Computed values

1. orthorhombic Ba2SiO4 (Pnma), H_i defect: DFT-HSE06 E(+/−) - E_VBM 4.33 eV, E_CBM - E(+/−) 2.10 eV
2. RhAuZn2 (I4/mmm): DFT-r2SCAN total DOS at the Fermi energy calculated with SOC 0.23 per eV per atom
3. CaAgTeF (P4/nmm): DFT-r2SCAN bulk modulus B_0 58 GPa
4. InGaScP3 (P63mc), on the lattice of InGaAlP3: GAM calculated lowest direct band-gap energy E_dir 1.588 eV